DFT results

Q: What does DFT (r2SCAN) give for monoclinic ZnAu₆Ge₂ (C2/m)?
A: The EFG V_zz (Zn) is 4.52 ×10²¹ V/m², the asymmetry parameter η of the Zn EFG tensor is 0.25, the size of the Zn NMR quadrupolar coupling C_Q is 13.3 MHz, the highest-frequency Zn NQR line is 3.95 MHz, the EFG V_zz (Ge) is -5.26 ×10²¹ V/m² and the asymmetry parameter η of the Ge EFG tensor is 0.90.

Q: What does DFT (r2SCAN) give for a (001) slab of monoclinic RhSiTe (P2₁/c) (terminated by Te over Si, from the bulk band edges)?
A: The surface ionisation energy is 5.13 eV.

Q: What does DFT (r2SCAN) give for monoclinic BaS₃O₉ (P2₁)?
A: The C44 is 10.0 GPa, the C55 is 16.5 GPa, the C66 is 12.2 GPa, the C15 is -3.7 GPa, the C25 is 3.2 GPa and the C35 is 5.7 GPa.

Task: estimate the r2SCAN+rVV10 result for orthorhombic SnBiAgSe₄ (Imma).
Answer: absorption cross section per particle volume (C_abs/V) for a small sphere immersed in water, 400 to 700 nm 4.3 μm²/μm³ and absorption cross section per particle volume (C_abs/V) for a small sphere immersed in water, 700 to 1350 nm 2.6 μm²/μm³

Task: estimate the DFT (r2SCAN) result for ScTiCu4In2 (P4/mmm).
Answer: λ_ep 0.20, share of the total EPC constant due to the three lowest-frequency phonon branches 28 %, superconducting T_c 0.00 K, anisotropic T_c 0.00 K, electronic specific heat coefficient γ including electron-phonon enhancement 6.1 mJ/(K² mol of formula units) and N(E_F) for both spins 0.27 per eV per atom

Q: What does PET-OMat-S (machine-learned potential) give for CsKLiP (R3m)?
A: The E_f is -0.32 eV/atom.

Q: What does hybrid DFT (HSE06) give for orthorhombic Zn₄MgSeTe₄ (Imm2)?
A: The calculated direct band gap is 2.299 eV.

Task: estimate the DFT (r2SCAN) result for CrB (Cmcm).
Answer: E_f -0.42 eV/atom
Experiment gives CrB (Cmcm) a formation enthalpy of -75.31 kJ/mol (298 K).